Computed values

formula; symmetry; functional; spectral width of the indefinite-permittivity range [eV]; average interband dielectric loss factor ε″ over the 800–2500 nm band
trigonal MoNbW; P3m1, #156; r²SCAN; 0.00; 34
CoPd2Pt; P4mm; r²SCAN; 0.00; 50
orthorhombic Ag5Y3Zn6; Immm, #71; r²SCAN; 0.00; 50
tetragonal In3Lu5O; I4/mcm, #140; r²SCAN; 0.00; 38